Calculated properties

Crystal, Space group, System, Theory, Remark, Result
Ti2AgZn3, P4/mmm, -, DFT-r2SCAN, -, d ln M/d ln V 0.95; bulk modulus −V(∂P/∂V) 112 GPa
Fr5IBr4, Immm, -, r2SCAN+rVV10, -, average Bader volume of Fr 46.7 Å3; average Bader volume of I 61.0 Å3; average Bader volume of Br 49.2 Å3
Cu5Si3, "Cmcm, orthorhombic", -, DFT-r2SCAN, -, calculated bandgap energy 0.0 eV
Ni2Si on diamond(001), -, -, r2SCAN with HSE06 band edges, this method failed its lab check, φ_Bn 4.59 eV; φ_Bp 0.71 eV
Ag2ZnPbS4, I-4, "-1.5% biaxial strain in the (001) plane, other dimensions held", DFT-r2SCAN, -, average nearest-neighbour interatomic distance 2.391 Å; min. Ag–1NN distance 2.512 Å; longest center-to-vertex distance in the Ag coordination polyhedron 2.515 Å
ordered Ba0.5Ca0.5As, "P-6m2, hexagonal", -, r2SCAN+SOC, "The undoped crystal's own electrons and holes change the coefficient by 10 μV/K or more up to 10¹⁸ per cm³ at 300 K, up to 10¹⁹ at 600 K and up to 10²⁰ at 900 K, and the second set's often at heavier doping and lower temperature too. Those values, of which some even have their sign reversed, hang on the gap, and on giving electrons and holes the same relaxation time. r2SCAN usually makes a gap too narrow. HSE06 gives these bands a gap of 0.44 eV", undoped electrical conductivity over relaxation time along the a axis at 300 K 0.039 ×10¹⁸ per Ω m s; undoped electrical conductivity over relaxation time along the a axis at 600 K 0.41 ×10¹⁸ per Ω m s; undoped electrical conductivity over relaxation time along the a axis at 900 K 1.2 ×10¹⁸ per Ω m s; intrinsic σ/τ along c at 300 K 0.18 ×10¹⁸ per Ω m s; intrinsic σ/τ along c at 600 K 2.0 ×10¹⁸ per Ω m s; intrinsic σ/τ along c at 900 K 6.1 ×10¹⁸ per Ω m s
Mn2Pd8Pt, "C2/m, monoclinic", -, DFT-r2SCAN, -, plasma frequency 3.66 eV; √⟨v_F²⟩ 2.76 ×10⁵ m/s; bulk resistivity × electron mean free path 12.4 ×10⁻¹⁶ Ω m²; minimum unscreened plasma frequency 3.15 eV; maximum plasma energy ħω_p 3.99 eV; resistivity–mean free path product along the best axis 10.0 ×10⁻¹⁶ Ω m²
cubic La2O3, "Ia-3, cubic", "Mg_La center, 8a position with (x, y, z) = (0, 0, 0)", r2SCAN with HSE06 band edges, -, ε(+2/+1) − E_v 0.70 eV; E_c − ε(+2/+1) 4.22 eV; ε(+1/-1) − E_v 1.16 eV; E_c − ε(+1/-1) 3.76 eV
Mn3RhSe6, "R3, rhombohedral", -, DFT-r2SCAN, -, elastic modulus c11 118 GPa; elastic modulus c12 56.5 GPa; elastic modulus c13 59.5 GPa; elastic modulus c33 102 GPa; elastic modulus c44 30.1 GPa; elastic modulus c14 -0.8 GPa
ordered Ge0.125Si0.875, "Pmm2, orthorhombic", under uniaxial strain of +1% in the [001] direction, PBEsol on HSE06 bands+SOC, doubtful, "direction-averaged μ_e at 300 K 710.6 cm2/V·s; electron mobility μ_e in the loading direction at T = 300 K 1095 cm2/V·s; mean transverse electron mobility (⊥ to the loading axis, 300 K) 518.3 cm2/V·s; direction-averaged hole drift mobility at 300 K 1242 cm2/V·s; 300 K mobility of holes in the loading direction 1199 cm2/V·s; 300 K mobility of holes averaged over directions perpendicular to the stress 1263 cm2/V·s"
Hg3Zn5S5Se3, P3m1, +1.2% biaxial strain in the (0001) plane, DFT-PBEsol, -, frequency of the lowest Γ-point optical mode (negative values denote imaginary frequencies) 14.47 cm⁻¹
ordered Ga0.5Al0.5P, "R3m, rhombohedral", calculated at 600 K, DFT-r2SCAN, -, 100 × F_cubic/F_harmonic at classical thermal displacements 22; Γ_4ph as a percentage of Γ_total for heat-carrying phonons 12; coherences' conductivity κ_C as a percentage of total lattice thermal conductivity 1
NaPdPS4, "I4/mcm, tetragonal", -, DFT-r2SCAN, -, high-frequency edge of the phonon DOS 612 cm⁻¹; highest longitudinal-optic mode frequency at the Brillouin zone centre 612 cm⁻¹; ⟨ω_ph⟩ 240 cm⁻¹; Debye temperature θ_D from the average phonon frequency 460 K; largest phonon band gap 116 cm⁻¹; energy of zero-point lattice vibrations 44.6 meV atom⁻¹
Fe2Pd3Pt3, "Pmmm, orthorhombic", -, DFT-r2SCAN, -, magnetic moment on the iron atom 3.57 Bohr magnetons
Li2GeS3, "Cmc2_1, orthorhombic", -, DFT-HSE06, -, calculated lowest direct bandgap 3.75 eV
ordered PdSn0.25Si0.75, "Pm, monoclinic", -, DFT-r2SCAN, -, G 52.6 GPa; Young's modulus (Y) 140 GPa; Poisson ratio 0.34; density 8.15 g/cm^3; bulk modulus −V(∂P/∂V) 142 GPa; A_U 1.5
tetragonal HfO2 (001) with an In2Ge2O7 (010) overlayer, -, -, r2SCAN+rVV10 with HSE06 band edges, -, valence band lineup (In2Ge2O7 measured from HfO2) 0.15 eV; conduction band lineup (In2Ge2O7 measured from HfO2) -2.28 eV
La6Co13Sn, "I4/mcm, tetragonal", -, DFT-r2SCAN, -, d ln M/d ln V 0.51
Gd3Ag2Al7, "R-3m, rhombohedral", -, DFT-r2SCAN, -, optical reflectivity R at 450 nm 56 %; optical reflectivity R at 550 nm 56 %; optical reflectivity R at 633 nm 56 %; optical reflectivity R at 650 nm 56 %
MgSeO4, "Pnma, orthorhombic", -, DFT-r2SCAN, -, ion-clamped dielectric constant 2.78; ionic contribution to the dielectric constant 4.94; refractive index n 1.67; refractive index anisotropy (Δn) 0.013; normal-incidence reflectivity from ε_∞ 0.063; electronic polarisability 6.64 Å³ per formula unit
SrCrF6, "R-3m, rhombohedral", -, DFT-r2SCAN, -, formation enthalpy -3.3 eV/atom
alpha-NaVO2, -, -, DFT-r2SCAN, -, G 85 GPa; Young's modulus (Y) 208 GPa
CrZrSnO6, "P4_2nm, tetragonal", -, r2SCAN+U, -, antiferromagnetic ordering temperature 9.2 K; mean-field ordering temperature 12 K; Curie–Weiss temperature 4.2 K; total magnon bandwidth W_mag 4.2 meV; speed of the fastest magnons 0.85 km/s
BaCaGa4O8, Imm2, -, DFT-r2SCAN, -, bulk modulus B_0 92 GPa
Y4ZrN5(100) surface, "I4/m, tetragonal", "Y-terminated, with N beneath and, on the other side, YN-terminated, with ZrN beneath", DFT-r2SCAN, -, mean E_surf 1.64 J/m²; mean direction-averaged surface stress (tensile positive) 1.5 N/m
Pb3Zn3WO6(PO4)2, "P321, trigonal", -, DFT-r2SCAN, -, "k²_max (thickness-shear mode) 5.1 %; max. e31,f (clamped film) 0.89 C m⁻²; maximum piezoelectric energy-harvesting figure of merit (FOM) 3.7 GPa"
MnP-type WP, -, -1% isotropic strain within the (010) plane, DFT-PBEsol, without LO-TO splitting, ω_max(Γ) 438 cm⁻¹
Th2CoSi2, C2/m, -, DFT-r2SCAN, -, net magnetization 0.0 Bohr magnetons per atom
Ti2CuIn, "I4/mmm, tetragonal", -, DFT-r2SCAN, -, calculated bandgap energy 0.0 eV
PuMg2Bi2, "P-3m1, trigonal", -, r2SCAN+rVV10, -, Fermi-level density of states g(E_F) in the presence of SOC 0.49 per eV per atom
Ba2Pt4Zn3In, P-4m2, -, DFT-r2SCAN, -, mean atomic volume 21 Å3/atom
NaPH, "P1, triclinic", -, DFT-r2SCAN, -, hole effective mass along a direction 18° from [11−1] 1.4 m₀; hole effective mass along a direction 2° from [1−11] 3.4 m₀; hole effective mass along a direction 5° from [1−1−1] 5.0 m₀